| Compound | Symmetry | Theory | Result |
|---|---|---|---|
| dialuminum monoxide | I41/amd, #141 | OFR2 | unit cell volume 149.0 Å³; number of atoms in the cell 12 |
| ZnTi2N3 | C2/m, #12 | r2SCAN | unit cell volume (Z = 4) 232.1 Å³; volume per atom 9.670 Å³ |
| Bi2O3 | P-421c | PBEsol | unit cell volume 335.1 Å³; number of formula units Z 4 |
| Hf2TaC3 | Immm, #71 | PBE | unit cell volume (Z = 2) 144.4 Å³ |
| TaTiAl10 | R-3, #148 | r2SCAN | unit cell volume (hexagonal axes, Z = 3) 573.0 Å³; volume per atom 15.92 Å³ |
| InGaSe2 | R3m, #160 | PBEsol+D3(BJ) | unit cell volume (hexagonal axes) 306.7 Å³; number of formula units Z 3; volume per atom 25.56 Å³ |
| MnAuSn2 | P-3m1, #164 | r2SCAN | unit cell volume 88.00 Å³; number of formula units Z 1 |
| CdHg2Mg2S4Se | Imm2 | r2SCAN | unit cell volume 406.7 Å³; number of atoms in the cell 20 |
| shandite-type Ni3Sn2S2 | R-3m, #166 | PBE | unit cell volume (hexagonal axes) 353.2 Å³; number of formula units Z 3; volume per atom 16.82 Å³ |
| TiV2W4Tl | I4/mmm, #139 | r2SCAN | unit cell volume 532.5 Å³; number of formula units Z 4 |
| monoclinic argentic oxide | - | r2SCAN | unit cell volume (8 atoms) 108.2 Å³ |
| Sn3S2Se4 | P3m1 | rVV10 | unit cell volume 232.8 Å³; number of formula units Z 1; volume per atom 25.87 Å³ |
| Si3GeSn2 | P3m1, #156 | LAK | unit cell volume 157.8 Å³; number of atoms in the cell 6 |
| CoNi5Cu4 | P4/mmm, #123 | PBEsol | unit cell volume 107.1 Å³; number of atoms in the cell 10 |
| La5Te7 | C2/m, #12 | r2SCAN | unit cell volume (Z = 2) 892.1 Å³; volume per atom 37.17 Å³ |
| MnFe3 | P4/mmm, #123 | PBEsol | unit cell volume 42.99 Å³; number of formula units Z 1 |